- Al2RhTi3C (Fd-3m): r2SCAN meta-GGA bulk modulus K 178 GPa